## AgRhS2 in R3m
r²SCAN+rVV10 results
unit-cell volume (hexagonal axes): 214.8 Å³
number of formula units Z: 3

## orthorhombic Ta₄GaTe₂Se₂S₄ in Imm2, no. 44
r²SCAN+SOC results
conventional cell volume: 597.1 Å³
number of atoms in the cell: 26